Calculated properties

r²SCAN gives BiAlO3 (space group I4/mcm) an electron mass m* in the basal (ab) plane of 0.21 mₑ and an electron mass parallel to the c-axis of 0.40 mₑ.

r²SCAN+U gives RaSr3Co4O12 (space group P1) an effective electron mass at 14° to the a direction of 9.3 mₑ and an electron effective mass me* at 8° to [111] of 26 mₑ.

r²SCAN+rVV10 gives Pb4SBr6 (space group Cm) an electron m* (∥ b) of 0.26 mₑ, an effective electron mass at 9° to the a* axis of 0.39 mₑ and an electron effective mass along a direction 9° from [001] of 0.58 mₑ.

r²SCAN predicts that Al2Cr4Se9 (space group P-3c1) has an electron mass m* in the basal (ab) plane of 0.63 mₑ and an electron mass parallel to the c-axis of 0.55 mₑ.

r²SCAN predicts that BaYGa3O7 (space group Cmm2) has an electron m* (∥ b) of 0.38 mₑ, an electron mass parallel to the c-axis of 0.40 mₑ and an electron effective mass along the a axis of 0.41 mₑ.

r²SCAN gives Na2TbHoS4 (space group P2/m) an effective electron mass at 4° to the a direction of 0.50 mₑ, an electron m* (∥ b) of 0.51 mₑ and an electron mass 4° off the ab-plane normal of 0.74 mₑ.

r²SCAN+U gives Ca2NiNb2O8 (space group C2/c) an electron mass parallel to the c-axis of 2.8 mₑ and an electron m* (∥ b) of 7.0 mₑ.

r²SCAN gives La3Ga5NbO14 (space group C2) an electron effective mass along a direction 2° from [001] of 0.55 mₑ, an electron m* (∥ b) of 1.1 mₑ and an effective electron mass at 2° to the a* axis of 1.2 mₑ.